Simulation summary

La2 Ru1 Sr1 [No. 164] was studied in r2SCAN, where its plasma frequency equals 2.32 eV, its rms Fermi velocity equals 3.46 ×10⁵ m/s, its resistivity times mean free path equals 33.7 ×10⁻¹⁶ Ω m², its lowest plasma frequency equals 2.20 eV, its highest plasma frequency equals 2.37 eV and its resistivity times mean free path along best axis equals 32.4 ×10⁻¹⁶ Ω m².
Within r2SCAN, Co1 Ni6 Pd1 [No. 123] is found to have a plasma frequency of 6.29 eV, a rms Fermi velocity of 4.27 ×10⁵ m/s, a resistivity times mean free path of 7.16 ×10⁻¹⁶ Ω m², a lowest plasma frequency of 6.14 eV, a highest plasma frequency of 6.37 eV and a resistivity times mean free path along best axis of 6.80 ×10⁻¹⁶ Ω m².
Ca8RhZn2 [C2/m] was studied in r2SCAN, where its plasma frequency equals 2.49 eV, its rms Fermi velocity equals 2.75 ×10⁵ m/s, its resistivity times mean free path equals 24.5 ×10⁻¹⁶ Ω m², its lowest plasma frequency equals 2.33 eV, its highest plasma frequency equals 2.61 eV and its resistivity times mean free path along best axis equals 22.0 ×10⁻¹⁶ Ω m².
In1 Ni2 Sr2 [No. 65] was studied in r2SCAN, where its plasma frequency equals 3.91 eV, its rms Fermi velocity equals 5.04 ×10⁵ m/s, its resistivity times mean free path equals 17.7 ×10⁻¹⁶ Ω m², its lowest plasma frequency equals 3.76 eV, its highest plasma frequency equals 4.14 eV and its resistivity times mean free path along best axis equals 16.9 ×10⁻¹⁶ Ω m².
In1 Y5 [No. 123] was studied in r2SCAN, where its plasma frequency equals 2.96 eV, its rms Fermi velocity equals 3.68 ×10⁵ m/s, its resistivity times mean free path equals 21.3 ×10⁻¹⁶ Ω m², its lowest plasma frequency equals 1.09 eV, its highest plasma frequency equals 3.54 eV and its resistivity times mean free path along best axis equals 15.0 ×10⁻¹⁶ Ω m².
Within r²SCAN+rVV10, Ba2Pt4AgBi3 [P-4m2] is found to have a plasma frequency of 3.91 eV, a rms Fermi velocity of 5.66 ×10⁵ m/s, a resistivity times mean free path of 19.0 ×10⁻¹⁶ Ω m², a lowest plasma frequency of 3.10 eV, a highest plasma frequency of 4.26 eV and a resistivity times mean free path along best axis of 16.2 ×10⁻¹⁶ Ω m².
Within r2SCAN, Ag1 Hf1 Sc1 [No. 12] is found to have a plasma frequency of 2.60 eV, a rms Fermi velocity of 2.69 ×10⁵ m/s, a resistivity times mean free path of 21.6 ×10⁻¹⁶ Ω m², a lowest plasma frequency of 2.28 eV, a highest plasma frequency of 2.78 eV and a resistivity times mean free path along best axis of 19.0 ×10⁻¹⁶ Ω m².
Ni6 Rh1 Zn1 [No. 69] was studied in r2SCAN, where its plasma frequency equals 4.76 eV, its rms Fermi velocity equals 3.44 ×10⁵ m/s, its resistivity times mean free path equals 9.90 ×10⁻¹⁶ Ω m², its lowest plasma frequency equals 4.71 eV, its highest plasma frequency equals 4.83 eV and its resistivity times mean free path along best axis equals 8.95 ×10⁻¹⁶ Ω m².
Ag2 Mn1 Pd5 [No. 139] was studied in r2SCAN, where its plasma frequency equals 5.41 eV, its rms Fermi velocity equals 4.84 ×10⁵ m/s, its resistivity times mean free path equals 11.4 ×10⁻¹⁶ Ω m², its lowest plasma frequency equals 5.03 eV, its highest plasma frequency equals 5.58 eV and its resistivity times mean free path along best axis equals 10.2 ×10⁻¹⁶ Ω m².
Within r²SCAN+rVV10, Au1 Ba2 Ga1 N1 [No. 11] is found to have a plasma frequency of 2.66 eV, a rms Fermi velocity of 4.32 ×10⁵ m/s, a resistivity times mean free path of 33.7 ×10⁻¹⁶ Ω m², a lowest plasma frequency of 1.27 eV, a highest plasma frequency of 3.77 eV and a resistivity times mean free path along best axis of 20.6 ×10⁻¹⁶ Ω m².
Within r2SCAN, Ca2 Ge4 Ni1 Rh3 [No. 115] is found to have a plasma frequency of 3.80 eV, a rms Fermi velocity of 4.15 ×10⁵ m/s, a resistivity times mean free path of 15.3 ×10⁻¹⁶ Ω m², a lowest plasma frequency of 2.16 eV, a highest plasma frequency of 4.40 eV and a resistivity times mean free path along best axis of 11.6 ×10⁻¹⁶ Ω m².
Within r2SCAN, Cu2 Ge1 [No. 62] is found to have a plasma frequency of 6.76 eV, a rms Fermi velocity of 8.87 ×10⁵ m/s, a resistivity times mean free path of 10.0 ×10⁻¹⁶ Ω m², a lowest plasma frequency of 6.00 eV, a highest plasma frequency of 7.28 eV and a resistivity times mean free path along best axis of 8.83 ×10⁻¹⁶ Ω m².
Ce3 Li1 Na4 Se8 [No. 166] was studied in r²SCAN+rVV10, where its plasma frequency equals 0.13 eV, its rms Fermi velocity equals 0.11 ×10⁵ m/s, its resistivity times mean free path equals 388 ×10⁻¹⁶ Ω m², its lowest plasma frequency equals 0.02 eV, its highest plasma frequency equals 0.16 eV and its resistivity times mean free path along best axis equals 262 ×10⁻¹⁶ Ω m².
Within r2SCAN, Ga3 La2 Ni4 [No. 64] is found to have a plasma frequency of 2.57 eV, a rms Fermi velocity of 2.43 ×10⁵ m/s, a resistivity times mean free path of 20.2 ×10⁻¹⁶ Ω m², a lowest plasma frequency of 2.35 eV, a highest plasma frequency of 2.73 eV and a resistivity times mean free path along best axis of 18.5 ×10⁻¹⁶ Ω m².
Bi1 Ti3 [No. 63] was studied in r2SCAN, where its plasma frequency equals 1.96 eV, its rms Fermi velocity equals 1.74 ×10⁵ m/s, its lowest plasma frequency equals 1.51 eV and its highest plasma frequency equals 2.41 eV.
Within r2SCAN, Ir2 Sn1 Ti2 [No. 127] is found to have a plasma frequency of 2.44 eV, a rms Fermi velocity of 4.72 ×10⁵ m/s, a resistivity times mean free path of 41.8 ×10⁻¹⁶ Ω m², a lowest plasma frequency of 2.28 eV, a highest plasma frequency of 2.51 eV and a resistivity times mean free path along best axis of 41.2 ×10⁻¹⁶ Ω m².